Calculated properties

Crystal, Space group, Method, Energy above the convex hull [meV atom⁻¹], Cohesive energy [eV atom⁻¹], Calculated density [g/cm3]
C12H22O6Zn, P-1, r2SCAN+rVV10, 138, 4.40, 1.55